Calculated properties

* ScAgSSe in R-3m: PBEsol lowest Γ-point phonon frequency excluding acoustic modes (imaginary reported as negative) 66.48 cm⁻¹
* WMnFeAl in F-43m, -1% equibiaxial strain in (001): PBEsol lowest Γ-point phonon frequency excluding acoustic modes (imaginary reported as negative) 189.4 cm⁻¹
* AgGa2AsS2 in I-4m2, at 1 GPa: MACE-MPA-0 (machine-learned potential) lowest Γ-point phonon frequency excluding acoustic modes (imaginary reported as negative) 45.93 cm⁻¹
* CoNiGeSi3 in R3m, under uniaxial strain of -0.8% in the [0001] direction: SevenNet-l3i5 (machine-learned potential) lowest Γ-point phonon frequency excluding acoustic modes (imaginary reported as negative) 80.20 cm⁻¹
* V2PdSi2 in Immm: PET-OMAD-S (machine-learned potential) lowest Γ-point phonon frequency excluding acoustic modes (imaginary reported as negative) 145.2 cm⁻¹
* ordered LiCl0.5I0.5 in I-42d: r2SCAN lowest Γ-point phonon frequency excluding acoustic modes (imaginary reported as negative) 59.74 cm⁻¹, relative permittivity εr (electronic contribution, averaged over directions) 2.809, long-wavelength refractive index n∞ averaged over polarisation directions 1.676, ne − no 0.007
* TiNbGaAl in Pmmm, +2% equibiaxial strain in (100): HSE06 lowest Γ-point phonon frequency excluding acoustic modes (imaginary reported as negative) 169.0 cm⁻¹
* LuScIn in P4/nmm: PET-OMAD-S (machine-learned potential) lowest Γ-point phonon frequency excluding acoustic modes (imaginary reported as negative) 46.19 cm⁻¹
* Sn4H6Cl10Si4 in P-1: rVV10 lowest Γ-point phonon frequency excluding acoustic modes (imaginary reported as negative) 34.05 cm⁻¹
* tetragonal KN3 in I4/mcm: SG4 lowest Γ-point phonon frequency excluding acoustic modes (imaginary reported as negative) 85.88 cm⁻¹, relative permittivity εr (electronic contribution, averaged over directions) 2.525, long-wavelength refractive index n∞ averaged over polarisation directions 1.589, ne − no -0.232 [experiment: electronic permittivity = 2.3, size of the birefringence = 0.14 (at 589 nm, approximate value)]
* Y2SiMoO8 in I-4: HSE06 lowest Γ-point phonon frequency excluding acoustic modes (imaginary reported as negative) 86.08 cm⁻¹
* Sr2K2NiO2Te2 in I4/mmm: PBEsol (remark: not the ground state) lowest Γ-point phonon frequency excluding acoustic modes (imaginary reported as negative) -49.34 cm⁻¹
* VMnGa in I4mm: r2SCAN lowest Γ-point phonon frequency excluding acoustic modes (imaginary reported as negative) 195.2 cm⁻¹
* Sr2MgBi2 in Cmc21: r2SCAN lowest Γ-point phonon frequency excluding acoustic modes (imaginary reported as negative) 46.60 cm⁻¹
* MgLa2YN in P4/mmm, constrained to the MgLa2InN lattice: SevenNet-l3i5 (machine-learned potential) lowest Γ-point phonon frequency excluding acoustic modes (imaginary reported as negative) -79.27 cm⁻¹
* PdSi2 in Fm-3m, constrained to the NiSi2 lattice: vdW-DF-C09 lowest Γ-point phonon frequency excluding acoustic modes (imaginary reported as negative) 349.2 cm⁻¹